Computed values

CsAuH4 (C2/c) by r2SCAN → unit-cell volume (Z = 4) 487.7 Å³